Calculated properties

* Re3TiS4Te4 (space group R3m): MACE-MPA-0 (machine-learned potential) atomic volume 22.3 Å³ per atom
* Sc3AlN2 (space group P63/mmc): r2SCAN with the coupling to phonons linear specific heat coefficient γel (r2SCAN, incl. any SOC correction) 7.48 mJ/(mol K²)
* LaAu4Si2 (space group Cmmm): r²SCAN 5d-projected electron count per La site in the occupied bands 2.3, occupied La 5d band center relative to the Fermi level -3.15 eV, 4f-projected electron count per La site in the occupied bands 0.2, occupied La 4f band center relative to the Fermi level -2.49 eV, 5d-projected electron count per Au site in the occupied bands 9.6, occupied Au 5d band center relative to the Fermi level -5.08 eV
* K6MnSe4 (space group P63mc): r2SCAN+rVV10 net magnetization 0.00 μB per atom
* TaFe2Ni2Zn (space group Imm2), SL with (m, n) = (1, 1): MACE-MPA-0 (machine-learned potential) θD from elastic constants 395.3 K
* GaAl2P3 (space group P3m1), -2.4% biaxial strain parallel to (0001): GFN1-xTB (tight binding) total energy per atom referenced to zero strain 12.14 meV/atom, average in-plane stress (tensile positive) -3.971 GPa
* Hf3O3N2 (space group Cmc21), conduction-band electrons: HSE06+SOC thermopower at 600 K for a doping level of 1e+18 cm⁻³ -732 μV/K, thermopower at 600 K for a doping level of 1e+19 cm⁻³ -534 μV/K, thermopower at 600 K for a doping level of 1e+20 cm⁻³ -337 μV/K, thermopower at 600 K for a doping level of 1e+21 cm⁻³ -153 μV/K
* Mg3AgAl3Ge2 (space group P-62m): HSE06 (remark: doubtful: it includes the strain energy of another functional's geometry) ΔEf -0.15 eV per atom
* LaCr2C2 (space group Fddd): r2SCAN+SOC orbital moment μL of Cr for b-axis magnetisation -0.017 Bohr magnetons, Cr orbital magnetic moment (spin quantization axis along c) -0.024 Bohr magnetons
* NbO2F (space group Pc): r²SCAN calculated density 4.02 g/cc, cohesive energy 6.31 eV per atom [lab value: NbO2F (cubic, Pm-3m): density = 4 g/cm³ (298 K)]
* C8H22CeCl3O3 (space group P-1): r2SCAN+rVV10 elastic stiffness constant C24 0.6 GPa, elastic stiffness constant C25 0.5 GPa, elastic stiffness constant C26 -3.1 GPa, elastic stiffness constant C34 -0.6 GPa, elastic stiffness constant C35 -1.1 GPa, elastic stiffness constant C36 0.0 GPa
* WAg2Ni2 (space group C2/m): OFR2 theoretical band-gap energy 0.00 eV